Simulation summary

With DFT (r2SCAN), we obtain for La3Al3Si [Imm2] a volume of the conventional unit cell of 378.5 Å³, a number of formula units Z of 2 and a volume per atom of 27.03 Å³.
Calculations on Sr2AgCuSe4 [C2/m] with MACE-MPA-0 (machine-learned potential) yield a volume of the conventional unit cell of 441.0 Å³ and a number of atoms in the cell of 16.
With DFT (r2SCAN), we obtain for AlSc7N8 [R-3m] a volume of the conventional unit cell (hexagonal axes) of 531.1 Å³, a number of formula units Z of 3 and a volume per atom of 11.06 Å³.
With hybrid DFT (HSE06), we obtain for Na2Cd3SnO6 [Fddd] a volume of the conventional unit cell of 1207 Å³ and a number of atoms in the cell of 96.
Calculations on BaSrZnAg [F-43m] with hybrid DFT (HSE06) yield a volume of the conventional unit cell of 531.5 Å³ and a number of formula units Z of 4.
With DFT-PBEsol, we obtain for Fe5Co3 [Im-3m] a volume of the conventional unit cell (Z = 2) of 177.1 Å³ and a volume per atom of 11.07 Å³.
Calculations on C14H18Ag2Cl4N2 [C2/m] with rVV10 yield a volume of the conventional unit cell (80 atoms) of 887.0 Å³.
With DFT (r2SCAN), we obtain for Hf3Zr3O10Se2 [Pc] a volume of the conventional unit cell of 449.6 Å³ and a number of formula units Z of 2.
Calculations on HfSe3 [P21/m] with rVV10 yield a volume of the conventional unit cell (Z = 2) of 195.4 Å³.
With PET-OMat-S+D3(BJ) (machine-learned potential), we obtain for zinc-blende InN a volume of the conventional unit cell of 126.1 Å³ and a number of formula units Z of 4.
Calculations on CoAl [P213] with PET-OMat-S (machine-learned potential) yield a volume of the conventional unit cell (Z = 4) of 96.98 Å³.
With DFT (r2SCAN), we obtain for Ta7Nb8PtC16 [P-1] a volume of the conventional unit cell (Z = 1) of 359.0 Å³.
Calculations on Mg2SeI2 [P-3m1] with SevenNet-l3i5+D3(BJ) (machine-learned potential) yield a volume of the conventional unit cell (Z = 1) of 139.5 Å³.
Calculations on Sc4AlInN6 [C2/m] with SevenNet-l3i5 (machine-learned potential) yield a volume of the conventional unit cell (24 atoms) of 271.0 Å³.
Calculations on SnZnSeTe [Pmn21] with rVV10 yield a volume of the conventional unit cell (8 atoms) of 245.8 Å³.
With hybrid DFT (HSE06), we obtain for Hg2WO4 [C2/c] a volume of the conventional unit cell of 470.1 Å³ and a number of formula units Z of 4.